Computed values

| formula | space group | system | functional | Seebeck coefficient at 900 K and a hole concentration of 10¹⁹ cm⁻³ in the constant relaxation time approximation [uV/K] | conductivity mass of holes (p = 10¹⁹ cm⁻³, T = 900 K) [m₀] | hole Fermi-surface complexity factor (carrier density 10¹⁹ cm⁻³, T = 900 K) | p-type power factor maximised over carrier concentration at 900 K for a 10 fs scattering time [μW/(cm K²)] | p-type PF_max (best axis, 900 K, τ = 10 fs) [μW/(cm K²)] | best-to-worst-axis S²σ ratio at 900 K, at the hole concentration that maximizes the best-axis S²σ |
|---|---|---|---|---|---|---|---|---|---|
| V2O5 | P4_2/mbc | temperature: 900, bands: hse06, doping: 19 | Boltzmann transport at a constant relaxation time (r2SCAN's bands fitted to HSE06's, with spin-orbit coupling) | 573 | 6.92 | 0.3 | 10.9 | 22.7 | 4.5 |